Computed values

At the hybrid DFT (HSE06) level, Br hopping between interstitial positions in fluorite-type calcium fluoride (1+ charge state) shows a migration barrier for 3D percolation of 1.17 eV.
According to r2SCAN+rVV10, LaAl3Te6 (I422) has a formation enthalpy of -0.85 eV/atom.
According to r2SCAN with HSE06 band edges, V on Mg's site in brannerite-type MgV2O6 (C2/m) (in the growth that favours it most) has an energy of formation for net charge +2 with the electron chemical potential at the VBM of -4.04 eV, an energy of formation for net charge +1 with the electron chemical potential at the VBM of -2.01 eV and an energy of formation for net charge 0 with the electron chemical potential at the VBM of 0.99 eV.
At the hybrid DFT (HSE06) level, In4NP2As (P-4m2) shows a calculated band gap of 0.37 eV.
According to DFT (r2SCAN), LiPaN2 (I41/amd) has a me* in the ab plane of 3.4 m0 and an electron effective mass along the c axis of 14 m0.
According to r2SCAN+rVV10, a (001)-oriented surface of KAl6O2N5 (P-4m2) (remark: may be polar) has a surface formation energy of 2.59 J m-2.
At the r2SCAN+rVV10 level, a film of cubic Laves phase LuIr2(110) on orthorhombic MgSiN2(010) shows a shortest nearest-neighbor distance across the interface of 2.04 Å and an interface dipole of 0.589 eV.
According to hybrid DFT (HSE06), a (110)-oriented surface of TaMoNiAl (F-43m) (thickness t = 10.8 Å) has a calculated band gap of 0.00 eV.
According to DFT (r2SCAN), Sc10C3Sb4 (I4/mmm) has a ratio of absorption cross-section to particle volume for a small sphere suspended in water at wavelengths of 400 to 700 nm of 13 μm²/μm³ and a ratio of absorption cross-section to particle volume for a small sphere suspended in water at wavelengths of 700 to 1350 nm of 11 μm²/μm³.
According to hybrid DFT (HSE06), H_i-V_Si in sinoite (disilicon dinitride oxide) (remark: the host may rearrange around v_Si–H_i(-1)) has a defect magnetic moment μ in the q = -1 state of 0 μB.
At the r2SCAN+rVV10 level, KTlSrCl6 (P-31c) shows a calculated band gap of 3.01 eV.
At the HSE06 + SOC level, CB electrons in Ca2Pd3O8 (R-3m) shows a Seebeck coefficient at 600 K and a carrier concentration of 1e+18 cm⁻³ of -756 uV/K, a Seebeck coefficient at 600 K and a carrier concentration of 1e+19 cm⁻³ of -558 uV/K, a Seebeck coefficient at 600 K and a carrier concentration of 1e+20 cm⁻³ of -360 uV/K and a Seebeck coefficient at 600 K and a carrier concentration of 1e+21 cm⁻³ of -162 uV/K.
According to a photodiode's simulation (drift-diffusion, with HSE06's gap and AMSET on r2SCAN's bands), BaSrMgO3 (C2/c) (wavelength: 213, thickness: 1200, diameter: 40, bias: 3, gap: HSE06, bands: semilocal) has a bandwidth (BW) as a photodiode of 6.80 GHz, a quantum efficiency η at λ = 213 nm of 100 %, a product of 3 dB bandwidth and QE of 6.80 GHz and a saturation photocurrent density of 1415.2 A/cm².
At the hybrid DFT (HSE06) level, the (10-1) surface of M'-YTaO4 (P2/c) (ending in O over O and YTa, from the bulk band edges) shows a surface electron affinity (EA) of 2.38 eV.
At the DFT (r2SCAN) level, Ti2PdSn (I4/mmm) shows a MFA critical temperature Tc of 441 K, an asymptotic Curie temperature of 441 K and an energy width of the spin-wave spectrum of 566 meV.
At the DFT (r2SCAN) level, Cd2HgSeTe2 (Imm2) (lattice fixed to that of Pb2HgSeTe2) shows a nearest-neighbor distance averaged over all atoms of 2.844 Å and an average nearest-neighbor distance at the 6-coordinate Cd site of 3.151 Å.
At the DFT (r2SCAN) level, 121Sb Mössbauer spectroscopy of Ba3SnSb2O9 (P-3m1) shows a Sb IS vs. InSb of -1.92 mm/s and a Mössbauer quadrupole coupling of antimony of 0.18 mm/s.
At the DFT (r2SCAN) level, a neutral O vacancy in Gd4Zr3O12 (P-1) (site 2i at 0.17 0.43 0.57, O-rich) shows a formation energy without structural relaxation of 6.68 eV and a change in net magnetisation of 0.0 μB.
At the hybrid DFT (HSE06) level, caesium hydrogen selenate (P21/c) shows an electronic contribution to the dielectric constant of 2.38, an index of refraction of 1.54, a Δn of 0.039, an optical reflectivity at photon energies below Eg of 0.045 and an electronic dipole polarizability of 9.29 Å³ per formula unit.
At the DFT (r2SCAN) level, a-Co87Nb13 (remark: a learned potential made the glass; some cells are partly ordered) shows a vibrational specific heat (harmonic, T = 500 K) of 0.383 J g⁻¹ K⁻¹ and a vibrational specific heat (harmonic, T = 600 K) of 0.386 J g⁻¹ K⁻¹.
According to r2SCAN+rVV10, a film of hexagonal Ti(10-10) on tetragonal YPO4(100), lattice match 3 has a shortest nearest-neighbor distance across the interface of 2.17 Å and an interface dipole of 0.616 eV.
According to DFT (r2SCAN), BaNiRhSn2 (I-4m2) has a Ba 5d projected DOS at the Fermi level (states/eV per Ba atom) of 0.41, a Ni 3d projected DOS at the Fermi level (states/eV per Ni atom) of 0.74, a Rh 4d projected DOS at the Fermi level (states/eV per Rh atom) of 0.87, a Sn 5s projected DOS at the Fermi level (states/eV per Sn atom) of 0.055 and a Sn 5p projected DOS at the Fermi level (states/eV per Sn atom) of 0.56.
According to r2SCAN with HSE06's shift, melt-quenched amorphous As33Te57S10 (remark: a learned potential made the glass) has an index of refraction (n) for 1550 nm light of 4.259.
According to MACE-MPA-0 (machine-learned potential), a (10-10)-oriented surface of Ca6Pd2Ge (P-62m) (thickness t = 6.7 Å) has a surface formation energy of 0.47 J m-2.
At the DFT (r2SCAN) level, MgZrN2 (Pnma) shows an average QTAIM charge of Mg of 1.71 e, an average QTAIM charge of Zr of 2.31 e and an average QTAIM charge of N of -2.01 e.
At the DFT (r2SCAN) level, CoPtCu (P4/nmm) shows an a-axis length of 2.694 Å, a c lattice constant of 10.46 Å, a density ρ of 13.89 g/cc and a nearest-neighbor distance averaged over all atoms of 2.529 Å.
At the SevenNet-l3i5 (machine-learned potential) level, CaIr3B (Pm-3m) shows a lowest zone-centre optic mode frequency (negative when imaginary) of -71.20 cm-1.
According to DFT (r2SCAN), MgNi4Sn5 (C2/m) has a worst-axis ρ0λ of 20.6 ×10⁻¹⁶ Ω m².
At the DFT (r2SCAN) level, Ti2WRh9 (P4/mmm) shows an average interband ε₂ between 800 and 2500 nm of 42.
At the r2SCAN+U level, Ba2La2Cu2Fe2O11 (P4mm) shows a total magnetic moment per atom of 0.32 μB/atom.
At the r2SCAN, on the structure from r2SCANh, of the electrons alone, at long wavelengths level, Hg2Nb2O7 (Fd-3m) shows a n (r²SCAN) of 2.617 and a r2SCAN birefringence of 0.000.
According to r2SCAN+rVV10, MnTiTe4 (P2/m) has an unscreened plasma frequency of 2.99 eV, a square root of the mean-square Fermi velocity of 4.78 ×10⁵ m/s, a figure of merit ρ0λ of 27.8 ×10⁻¹⁶ Ω m², a smallest principal plasma frequency of 2.36 eV, a maximum plasma energy ħω_p of 3.44 eV and a resistivity–mean free path product along the best axis of 20.9 ×10⁻¹⁶ Ω m².